Calculated properties

At the r2SCAN level, AgBa₂Ge (space group P2₁/m) shows a distance to the convex hull of 78 meV per atom, a cohesive energy E_c of 3.16 eV atom⁻¹, a density of states at the Fermi level of 0.69 per eV per atom, a bare linear specific-heat coefficient γ_b of 6.48 mJ/(mol K²) and a calculated density of 5.38 g/cm^3.

At the PBEsol+DMFT level, cobalt digermanide (CoGe2) (space group Fm3̄m) shows a γ of 3.504 mJ/(mol K²).

At the r2SCAN level, hexagonal yttrium oxide sulfide (Y2O2S) shows an entropy of lattice vibrations at 50 K of 5.0 J/(mol K), an entropy of lattice vibrations at 100 K of 24.5 J/(mol K), an entropy of lattice vibrations at 200 K of 71.0 J/(mol K), an entropy of lattice vibrations at 298 K of 109.5 J/(mol K), an entropy of lattice vibrations at 600 K of 188.5 J/(mol K) and an entropy of lattice vibrations at 1000 K of 250.5 J/(mol K).

According to r2SCAN, AgMgPt₂ (space group I4/mmm) has a distance to the convex hull of 74 meV per atom, a cohesive energy E_c of 4.45 eV atom⁻¹, a density of states at the Fermi level of 0.34 per eV per atom, a bare linear specific-heat coefficient γ_b of 3.16 mJ/(mol K²), a calculated density of 13.67 g/cm^3 and a formation energy with SOC of -0.436 eV atom⁻¹.

At the r2SCAN level, Ca₄Pd₃Si (space group Pmm2) shows a distance to the convex hull of 80 meV per atom, a cohesive energy E_c of 3.81 eV atom⁻¹, a density of states at the Fermi level of 0.45 per eV per atom, a bare linear specific-heat coefficient γ_b of 8.48 mJ/(mol K²) and a calculated density of 4.36 g/cm^3.

According to r2SCAN+rVV10, a-As₅₀Sb₉P₉S₃₂ (at.%) (remark: a learned potential made the glass) has a S_vib(300 K) of 4.25 k_B per atom and a zero-point energy per atom of 34.5 meV per atom.

At the PBEsol+DMFT level, Ga₂V₂Y (space group I4/mmm) shows a γ of 17.640 mJ/(mol K²).

At the r2SCAN level, CaCu₉Sn₂ (space group P4/mbm) shows a distance to the convex hull of 41 meV per atom, a cohesive energy E_c of 3.74 eV atom⁻¹, a density of states at the Fermi level of 0.32 per eV per atom, a bare linear specific-heat coefficient γ_b of 9.1 mJ/(mol K²), a calculated density of 8.05 g/cm^3 and a formation energy with SOC of -0.099 eV atom⁻¹.

According to PBEsol+DMFT, AuCu₂GaSe₄ (space group I4̄2m) (+2% (100) biaxial strain) has a γ of 11.136 mJ/(mol K²).

According to r2SCAN, Mg₃₁O₃₂Zn (space group Pm3̄m) has a volume V at T = 300 K of 9.46 Å³ per atom, a theoretical density at a temperature of 300 K of 3.65 g/cm^3, a static bulk modulus of 168 GPa, a bulk modulus B at 0 K of 161 GPa, a bulk modulus B at 300 K of 159 GPa and a constant-pressure heat capacity at 300 K of 1210 J/(mol K).

According to r2SCAN, La2Ru2In3 (space group P-1) has a distance to the convex hull of 46 meV per atom, a cohesive energy E_c of 4.41 eV atom⁻¹, a density of states at the Fermi level of 0.33 per eV per atom, a bare linear specific-heat coefficient γ_b of 5.39 mJ/(mol K²) and a calculated density of 8.34 g/cm^3.

At the r2SCAN level, Ta3Ru (space group Pm-3n) shows a distance to the convex hull of 15 meV per atom, a cohesive energy E_c of 7.84 eV atom⁻¹, a density of states at the Fermi level of 0.64 per eV per atom, a bare linear specific-heat coefficient γ_b of 6.04 mJ/(mol K²), a calculated density of 15.8 g/cm^3 and a formation energy with SOC of -0.302 eV atom⁻¹.

According to r2SCAN, Ag₅Zn (space group R32) has a distance to the convex hull of 15 meV per atom, a cohesive energy E_c of 2.64 eV atom⁻¹, a density of states at the Fermi level of 0.27 per eV per atom, a bare linear specific-heat coefficient γ_b of 3.78 mJ/(mol K²) and a calculated density of 9.99 g/cm^3.

At the PET-MAD, harmonic, on a structure that the potential relaxed and DFT didn't level, Hf₂In₂P₂Se₁₂ (space group P1̄) shows a MLIP ratio of the top to the bottom of the first phonon gap (1 if gapless) of 1.34, a MLIP zero-point energy E_ZPE of 28.6 meV per atom and a vibrational entropy at 298 K from a machine-learning potential of 697 J/(mol K).

According to r2SCAN, Hf₂NiPt₉ (space group P4/mmm) has a distance to the convex hull of 9 meV per atom, a cohesive energy E_c of 6.50 eV atom⁻¹, a density of states at the Fermi level of 0.63 per eV per atom, a bare linear specific-heat coefficient γ_b of 17.9 mJ/(mol K²), a calculated density of 19.31 g/cm^3 and a formation energy with SOC of -0.772 eV atom⁻¹.

At the r2SCAN level, ScRuRhIn (space group Pmmm) shows a distance to the convex hull of 1 meV per atom, a cohesive energy E_c of 5.19 eV atom⁻¹, a density of states at the Fermi level of 0.45 per eV per atom, a bare linear specific-heat coefficient γ_b of 4.28 mJ/(mol K²) and a calculated density of 9.27 g/cm^3.

At the r2SCAN level, C₂CoSc (space group P4/nmm) shows a heat capacity C_v at 50 K of 4.8 J/(mol K), a heat capacity C_v at 100 K of 23.2 J/(mol K), a heat capacity C_v at 200 K of 54.8 J/(mol K), a heat capacity C_v at 298 K of 71.6 J/(mol K), a heat capacity C_v at 600 K of 90.0 J/(mol K) and a heat capacity C_v at 1000 K of 96.0 J/(mol K).

According to PBEsol+DMFT, the AsCoMg(0 1 0) surface (space group Pnma) (slab thickness = 3.9 Å) has a γ of 8.943 mJ/(mol K²).

At the r2SCAN level, CoYZn₄ (space group Pmma) shows a distance to the convex hull of 100 meV per atom, a cohesive energy E_c of 2.66 eV atom⁻¹, a density of states at the Fermi level of 0.47 per eV per atom, a bare linear specific-heat coefficient γ_b of 6.66 mJ/(mol K²) and a calculated density of 6.99 g/cm^3.

At the r2SCAN level, barium hexaboride (BaB6) (space group Pm3̄m) shows a heat capacity C_v at 50 K of 11.2 J/(mol K), a heat capacity C_v at 100 K of 27.3 J/(mol K), a heat capacity C_v at 200 K of 62.3 J/(mol K), a heat capacity C_v at 298 K of 94.5 J/(mol K), a heat capacity C_v at 600 K of 144.2 J/(mol K) and a heat capacity C_v at 1000 K of 162.4 J/(mol K).

At the r2SCAN+U level, Fe₂O₁₃Ru₂Sr₈ (space group C2/m) shows an entropy of lattice vibrations at 50 K of 40 J/(mol K), an entropy of lattice vibrations at 100 K of 165 J/(mol K), an entropy of lattice vibrations at 200 K of 418 J/(mol K), an entropy of lattice vibrations at 298 K of 615 J/(mol K), an entropy of lattice vibrations at 600 K of 1010 J/(mol K) and an entropy of lattice vibrations at 1000 K of 1320 J/(mol K).

Measurements on FeB (Pnma) find a Sommerfeld coefficient of 10.33 mJ/(mol K²) and a density of 6.75 g/cm³. According to r2SCAN, iron monoboride (FeB) (space group Cmcm) has a distance to the convex hull of 0.0 meV per atom, a cohesive energy E_c of 5.69 eV atom⁻¹, a density of states at the Fermi level of 0.46 per eV per atom, a bare linear specific-heat coefficient γ_b of 2.18 mJ/(mol K²) and a calculated density of 6.87 g/cm^3.

At the r2SCAN level, Sc6Sn2C (space group Fm-3m) shows a distance to the convex hull of 39 meV per atom, a cohesive energy E_c of 4.94 eV atom⁻¹, a density of states at the Fermi level of 0.89 per eV per atom, a bare linear specific-heat coefficient γ_b of 18.90 mJ/(mol K²), a calculated density of 4.64 g/cm^3 and a formation energy with SOC of -0.687 eV atom⁻¹.

According to r2SCAN, Au₈Cu₄Y (space group I4/mmm) has a distance to the convex hull of 0.0 meV per atom, a cohesive energy E_c of 3.90 eV atom⁻¹, a density of states at the Fermi level of 0.29 per eV per atom, a bare linear specific-heat coefficient γ_b of 9.0 mJ/(mol K²), a calculated density of 14.74 g/cm^3 and a formation energy with SOC of -0.284 eV atom⁻¹.

According to PET-OMat, harmonic, on a structure that the potential relaxed and DFT didn't, Sc4MoN4 (space group P4/nmm) has a MLIP ratio of the top to the bottom of the first phonon gap (1 if gapless) of 1, a MLIP zero-point energy E_ZPE of 63.9 meV per atom and a vibrational entropy at 298 K from a machine-learning potential of 157.5 J/(mol K).

At the PBEsol+DMFT level, Ga₂MoSc₂V (space group P4̄m2) shows a γ of 21.990 mJ/(mol K²).

According to PBEsol+DMFT, NbW (space group Fd3̄m) has a γ of 3.120 mJ/(mol K²).

According to r2SCAN, MnRhSnTi (space group F4̄3m) has a distance to the convex hull of 86 meV per atom, a cohesive energy E_c of 4.60 eV atom⁻¹, a density of states at the Fermi level of 0.65 per eV per atom, a bare linear specific-heat coefficient γ_b of 6.16 mJ/(mol K²), a calculated density of 8.54 g/cm^3 and a formation energy with SOC of -0.449 eV atom⁻¹.

In the lab, IrMn3 (L12 (AuCu3 type), Pm-3m) shows a density of 11070 kg/m³. According to r2SCAN, IrMn₃ (space group P2₁/m) has a distance to the convex hull of 15 meV per atom, a cohesive energy E_c of 4.55 eV atom⁻¹, a density of states at the Fermi level of 0.54 per eV per atom, a bare linear specific-heat coefficient γ_b of 5.04 mJ/(mol K²), a calculated density of 10.61 g/cm^3 and a formation energy with SOC of -0.344 eV atom⁻¹.

According to PBEsol+DMFT, chromium monophosphide (CrP) (space group I4₁md) has a γ of 6.846 mJ/(mol K²).

At the r2SCAN level, PdPt₉Sb₂ (space group P4/mmm) shows a distance to the convex hull of 59 meV per atom, a cohesive energy E_c of 5.16 eV atom⁻¹, a density of states at the Fermi level of 0.69 per eV per atom, a bare linear specific-heat coefficient γ_b of 19.4 mJ/(mol K²), a calculated density of 18.05 g/cm^3 and a formation energy with SOC of -0.106 eV atom⁻¹.

At the PBEsol+DMFT level, MnRhZr₂ (space group Cmmm) shows a γ of 5.088 mJ/(mol K²).